Calculations on a N–Si defect pair (N_O–Si_La) in hexagonal lanthanum oxide (P-3m1) with r²SCAN yield a metastable (3+/4+) level relative to the valence band maximum of 0.68 eV, a metastable (+/2+) level relative to the valence band maximum of 1.56 eV, a metastable (0/+) level relative to the valence band maximum of 1.08 eV, a metastable (−/0) level relative to the valence band maximum of 3.99 eV and a metastable (2−/−) level relative to the valence band maximum of 4.12 eV.

Calculations on a P–Si defect pair (P_C–Si_C) in cubic diamond (carbon) with r²SCAN (remark: the host may rearrange around P_C–Si_C(-3)) yield a metastable (3−/2−) level relative to the valence band maximum of 4.32 eV.

With HSE06, we obtain for C on N's site next to C on N's site in β-Si3N4 (P63/m) a metastable (−/0) level relative to the valence band maximum of 3.95 eV, a metastable (−/0) level's depth below the conduction band minimum of 1.82 eV, a metastable (2−/−) level relative to the valence band maximum of 2.84 eV and a metastable (2−/−) level's depth below the conduction band minimum of 2.94 eV.

With PBE0, we obtain for an O–Y defect pair (O_N–Y_Al) in wurtzite aluminum nitride a metastable (0/+) level relative to the valence band maximum of 5.39 eV and a metastable (−/0) level relative to the valence band maximum of 5.39 eV.

Calculations on a Mg–Mg defect pair (Mg_Cu–Mg_Cu) in cubic cuprous oxide (Pn-3m) with HSE06 yield a metastable (+/2+) level relative to the valence band maximum of 0.75 eV and a metastable (+/2+) level's depth below the conduction band minimum of 1.28 eV.

With r²SCAN, we obtain for a Sn–H defect pair (Sn_Ga–H_i) in hexagonal gallium nitride a metastable (+/2+) level relative to the valence band maximum of 1.94 eV and a metastable (0/+) level relative to the valence band maximum of 1.04 eV.

With r²SCAN, we obtain for a vacancy of O next to interstitial H in monoclinic ZrO2 (P21/c) a metastable (2+/3+) level relative to the valence band maximum of 2.78 eV.

With HSE06, we obtain for N on O's site next to a vacancy of O in anatase TiO2 (I41/amd) (remark: a level of N_O–v_O may be missing) a metastable (2+/3+) level relative to the valence band maximum of 1.83 eV and a metastable (2+/3+) level's depth below the conduction band minimum of 1.82 eV.

With r²SCAN, we obtain for N on As's site next to Si on Ga's site in zinc-blende GaAs (F-43m) a metastable (0/+) level relative to the valence band maximum of 0.97 eV and a metastable (−/0) level relative to the valence band maximum of 0.89 eV.

Calculations on a B–P defect pair (B_Si–P_Si) in sinoite (disilicon dinitride oxide) with r²SCAN yield a metastable (−/0) level relative to the valence band maximum of 5.40 eV and a metastable (2−/−) level relative to the valence band maximum of 3.72 eV.

Calculations on a N–vacancy defect pair (N_O–V_Ga) in β-gallium oxide (C2/m) with HSE06 (remark: N_O–v_Ga can rearrange into a lower defect) yield a metastable (3−/2−) level relative to the valence band maximum of 2.97 eV and a metastable (3−/2−) level's depth below the conduction band minimum of 1.21 eV.

Calculations on C on Si's site next to interstitial Na in diamond cubic Si (Fd-3m) with HSE06 (remark: the host may rearrange around C_Si–Na_i(0); the host may rearrange around C_Si–Na_i(-1)) yield a metastable (−/0) level relative to the valence band maximum of 0.72 eV and a metastable (−/0) level's depth below the conduction band minimum of 0.43 eV.

Calculations on B on Ge's site next to N on Ge's site in diamond-cubic Ge (Fd-3m) with r²SCAN yield a metastable (3−/2−) level relative to the valence band maximum of 0.74 eV.

With HSE06, we obtain for W replacing Hf in orthorhombic hafnium oxide (Pca21) a metastable (2−/−) level relative to the valence band maximum of 5.24 eV, a metastable (2−/−) level's depth below the conduction band minimum of 0.85 eV, a metastable (3−/2−) level relative to the valence band maximum of 5.11 eV and a metastable (3−/2−) level's depth below the conduction band minimum of 0.98 eV.